| Crystal | Symmetry | Case | Functional | Result |
|---|---|---|---|---|
| ZrNi2Pt | P4/mmm | - | r2SCAN | shear elastic modulus 89.7 GPa; Young's modulus E 235 GPa; Poisson coefficient 0.31; crystal density 11.9 g/cm³; bulk modulus under hydrostatic loading 203 GPa; universal anisotropic index 0.14 |
| rubidium zinc antimonide RbZnSb | P63/mmc | using the KZnSb cell parameters | LDA | calculated VBM–CBM gap 0.73 eV |